DFT results

## Ru$_3$V in Pm-3m, no. 221
MACE-MPA-0 (machine-learned potential) results
cell volume V (Z = 1): 55.18 Å³

## Ag4Al in I4/m
GGA-PBEsol results
cell volume V (10 atoms): 163.1 Å³
volume per atom: 16.31 Å³

## delta-Ni$_2$Al$_3$
GGA-PBEsol results
cell volume V: 67.43 Å³
number of atoms in the cell: 5

## Al$_2$PAs in P3m1, no. 156
r²SCAN results
cell volume V: 260.2 Å³
number of formula units Z: 3